Gd2Si2O7 (P21/c, no. 14), interstitial N (N_i)
functional: r²SCAN
remark: with one O atom pushed out of its site
effective volume of one added nitrogen atom: 7.5 Å3

ZrPtBa2O6 (Fm-3m, no. 225), Zr-site Cr (Cr_Zr)
functional: r²SCAN with HSE06 band edges
remark: further charges may be stable
0–0 transition energy for electron capture starting from charge state 0: 2.00 eV
Franck–Condon shift for electron capture at charge 0: 0.47 eV
average phonon energy ⟨ħω⟩ for electron trapping at a defect of charge 0: 75 meV
lower bound on the Huang–Rhys factor S for electron capture in charge state 0: 6.3
classical barrier for nonradiative electron capture in the 0 charge state: 1.25 eV
peak photon energy emitted if electron capture by the 0 charge state is radiative: 1.53 eV

hexagonal C (0001) on top of zircon-type YVO4 (100)
functional: r²SCAN+rVV10 with HSE06 band edges
remark: this method failed a lab check: a barrier's change between two metals on one substrate
n-type SBH: 0.457 eV
p-type SBH: 4.00 eV

Bi2Ca2Se5 (P-3m1, no. 164), at 300 K
functional: r²SCAN+rVV10
median MFP of heat-carrying phonons: 23 nm
median velocity of the phonons responsible for heat conduction: 1.6 km/s
median τph (heat carriers): 13 ps

ordered CaTe0.75Se0.25 (Cmmm, no. 65)
functional: r²SCAN+rVV10
energy above the hull (EAH): 21 meV/atom
atomisation energy per atom: 4.39 eV/atom
mass density: 4.25 g/cc
formation energy with SOC: -2.000 eV/atom

Ir2YBa3O9 (P-3m1, no. 164)
functional: r²SCAN
E_form: -2.35 eV/atom

Ge/HgZnS (31.25% Hg), pseudomorphic on GaAs(110)
functional: HSE06 + spin-orbit coupling
remark: this method failed a lab check: barrier for electrons
Ec(Hg0.3125Zn0.6875S) - Ec(Ge): -0.419 eV

TcAl7Ag7HF32 (P1, no. 1)
functional: r²SCAN
mass density: 4.54 g/cc
energy relative to competing phases: 61 meV/atom
atomisation energy per atom: 4.54 eV/atom

Ba2SeH2 (I4/mmm, no. 139)
functional: r²SCAN+D3(BJ)
electron effective mass: 0.50 m0

AuLi3 (Fm-3m, no. 225)
functional: r²SCAN
DOS at EF: 0.30 per eV per atom

Co4AuSe8 (F-43m)
functional: r²SCAN
calculated band-gap energy (incl. SOC): 0.00 eV

Ga4Mo (Im-3m, no. 229)
functional: r²SCAN
plasma frequency ωp: 0.90 eV
root mean square (RMS) electron velocity on the Fermi surface: 3.82 ×10⁵ m/s
resistivity–mean free path product (ρλ): 245 ×10⁻¹⁶ Ω m²

CaSb2S3O (Cm, no. 8)
functional: GGA-PBEsol
cell volume per atom: 24.0 Å^3/atom

glassy (ZrO2)0.624(Nb2O5)0.058(TeO2)0.317
functional: r²SCAN with HSE06's shift
remark: a learned potential made the glass
calculated Tauc optical gap: 4.130 eV
optical constant n at 633 nm: 2.109

Sn3ZnBa (I4mm, no. 107)
functional: r²SCAN
magnitude of CQ(Zn): 2.28 MHz
highest pure quadrupole resonance frequency of zinc: 0.684 MHz

CsEuSiS4 (P212121), at 300 K
functional: r²SCAN+rVV10
frequency below which phonons contribute 50% of κL in 100 nm grains: 34 cm-1
frequency below which phonons contribute 90% of κL in 100 nm grains: 65 cm-1

Sn3Ba2O8 (C2/m, no. 12), -1.5% biaxial strain in the (001) plane
functional: HISS
calculated direct gap Eg,dir: 5.547 eV
E(ε) − E(0): 3.397 meV/atom
average in-plane stress (tensile positive): -2.319 GPa

AgPdBa2 (P4/mmm, no. 123)
functional: r²SCAN
orbital-resolved DOS at EF for Ba 5d (eV⁻¹ per Ba atom): 0.74
orbital-resolved DOS at EF for Pd 4d (eV⁻¹ per Pd atom): 0.089
orbital-resolved DOS at EF for Ag 4d (eV⁻¹ per Ag atom): 0.018

Ir3Fe (Cmcm, no. 63)
functional: r²SCAN
net magnetization: 0.00 μB/atom

Zr3TeCl7 (P3m1, no. 156)
functional: r²SCAN+rVV10
Bader partial charge averaged over Zr sites: 1.91 e
Bader partial charge averaged over Te sites: -0.84 e
Bader partial charge averaged over Cl sites: -0.70 e

Mo2W3Nb (Imma, no. 74), (332) surface
functional: r²SCAN
work function φ: 4.06 eV

Au2YLaSi2 (P-3m1, no. 164)
functional: r²SCAN
ε1 at 633 nm: -3.1
Im(ε) at 633 nm: 15

cubic CdS (110)/cubic AlAs (110)
functional: HSE
Ev(CdS) - Ev(AlAs): -1.09 eV

Ni7Fe2Y3 (R-3m, no. 166)
functional: r²SCAN
cell volume per atom: 14.5 Å^3/atom

GaLaSe2 (Pmn21, no. 31)
functional: LDA
cell volume per atom: 23.6 Å^3/atom

monolayer ZrS3 on Ti(11-20)
functional: r²SCAN+rVV10 with HSE06 band edges
remark: the sheet didn't stay whole; this method failed a lab check: a barrier's change between two contacts, against spectra
n-type SBH: -0.105 eV
p-type SBH: 2.129 eV

V3GaO9 (C2/c, no. 15)
functional: r²SCAN
mass density: 3.12 g/cc
energy relative to competing phases: 5 meV/atom
atomisation energy per atom: 5.67 eV/atom

Ni3Ga (P63/mmc)
functional: r²SCAN
occupation n_3d per Ni atom: 8.8
Ni 3d-band center vs. EF (occupied states): -1.93 eV
occupation n_4s per Ga atom: 1.3
Ga 4s-band center vs. EF (occupied states): -7.52 eV
occupation n_4p per Ga atom: 2.6
Ga 4p-band center vs. EF (occupied states): -4.16 eV

Pt3IrNi2 (Cmmm, no. 65)
functional: r²SCAN
DOS at EF: 1.12 per eV per atom

Ba3In2O5Te (P4/mmm)
functional: r²SCAN
mass density: 6.48 g/cc
energy relative to competing phases: -8 meV/atom
atomisation energy per atom: 4.77 eV/atom

Hg4Se3Te (R3m)
functional: PET-OMat-S (machine-learned potential)
remark: without LO-TO splitting
ω_max(Γ): 159 cm-1

SnBi8Ge7Se20 (P3m1, no. 156)
functional: r²SCAN+rVV10
cell volume per atom: 26.3 Å^3/atom